Simulation summary

With r2SCAN with HSE06 band edges, we obtain for an YNi/InGaP₂(110) Schottky contact (remark: this method failed its lab check) an n-SBH of 0.65 eV and a p-SBH of 1.08 eV.